{"compound": "AlGeTe₃", "space_group": "No. 148", "method": "r2SCAN+rVV10", "bulk modulus K [GPa]": 29}
{"compound": "CsTi3Bi4", "space_group": "R-3m", "method": "r2SCAN+rVV10", "bulk modulus K [GPa]": 39}
{"compound": "dhcp Y", "space_group": "P63/mmc", "method": "r2SCAN", "bulk modulus K [GPa]": 39, "measured": "Y (hexagonal, P63/mmc): bulk modulus 41.2 GPa"}
{"compound": "Ti₃Pd₄", "space_group": "No. 139", "method": "r2SCAN", "bulk modulus K [GPa]": 169}
{"compound": "V₃OF₁₁", "space_group": "No. 7", "method": "r2SCAN+U+rVV10", "bulk modulus K [GPa]": 27}
{"compound": "infinite-layer YNiO₂", "method": "HISS", "remark": "doubtful", "bulk modulus K [GPa]": 176}
{"compound": "ZrFe₄Ir", "space_group": "No. 216", "method": "r2SCAN", "bulk modulus K [GPa]": 183}
{"compound": "Be₆NiO₈", "space_group": "No. 225", "method": "r2SCAN", "bulk modulus K [GPa]": 226}
{"compound": "MnP-type CrAs", "method": "PBEsol", "bulk modulus K [GPa]": 108}
{"compound": "IrAg₅₃Au₆Zn₂₀", "space_group": "No. 160", "method": "r2SCAN", "bulk modulus K [GPa]": 109}
{"compound": "C6H9ClCuN2O4", "space_group": "P-1", "method": "r2SCAN+rVV10", "bulk modulus K [GPa]": 23}
{"compound": "Ga₇BN₈", "space_group": "No. 8", "method": "r2SCAN", "bulk modulus K [GPa]": 209}
{"compound": "LaTh₄N₅", "space_group": "No. 87", "method": "r2SCAN+rVV10", "bulk modulus K [GPa]": 178}
{"compound": "Cs2PtAs2", "space_group": "Cmcm", "method": "r2SCAN", "bulk modulus K [GPa]": 19}
{"compound": "Y₈Bi₇Te₉", "space_group": "No. 115", "method": "r2SCAN+rVV10", "bulk modulus K [GPa]": 63}
{"compound": "C₅H₉Cl₅MoNO₂", "space_group": "No. 4", "method": "r2SCAN+rVV10", "bulk modulus K [GPa]": 14}
{"compound": "TiAgZn₂", "space_group": "No. 123", "method": "r2SCAN", "bulk modulus K [GPa]": 112}
{"compound": "Ca₂NiN₂", "space_group": "No. 12", "method": "r2SCAN", "bulk modulus K [GPa]": 80}
{"compound": "Sr₂CaO₃", "space_group": "No. 70", "method": "r2SCAN", "bulk modulus K [GPa]": 99}
{"compound": "Ba₂Sr₃Al₅Ge", "space_group": "No. 187", "method": "r2SCAN", "bulk modulus K [GPa]": 36}
{"compound": "Nb₆InSn", "space_group": "No. 115", "system": "2 + 2 superlattice", "method": "SevenNet-l3i5 (machine-learned potential)", "bulk modulus K [GPa]": 157}
{"compound": "ZnSn2F6", "space_group": "P21/c", "method": "r2SCAN", "bulk modulus K [GPa]": 11}
{"compound": "Ca₆IrAg₅", "space_group": "No. 65", "method": "r2SCAN", "bulk modulus K [GPa]": 45}
{"compound": "ZrGa3", "space_group": "I4/mmm", "method": "r2SCAN", "bulk modulus K [GPa]": 109}
{"compound": "Bi₂ZnB₂O₇", "space_group": "No. 32", "method": "r2SCAN+rVV10", "bulk modulus K [GPa]": 111}
{"compound": "CuC₃N₃H₄Cl", "space_group": "No. 2", "method": "r2SCAN+rVV10", "bulk modulus K [GPa]": 25}
{"compound": "KSbO₂", "space_group": "No. 15", "method": "r2SCAN", "bulk modulus K [GPa]": 31}
{"compound": "Sr2As6O11", "space_group": "P1", "method": "r2SCAN", "bulk modulus K [GPa]": 35}
{"compound": "TiMnRhGe", "space_group": "No. 216", "method": "BEEF-vdW", "bulk modulus K [GPa]": 199}
{"compound": "In₄P₂BiSb", "space_group": "No. 156", "method": "PBEsol", "bulk modulus K [GPa]": 49}
{"compound": "TaPdPt₄", "space_group": "No. 12", "method": "r2SCAN", "bulk modulus K [GPa]": 259}
{"compound": "LaIr₂GeSi", "space_group": "No. 107", "method": "r2SCAN", "bulk modulus K [GPa]": 149}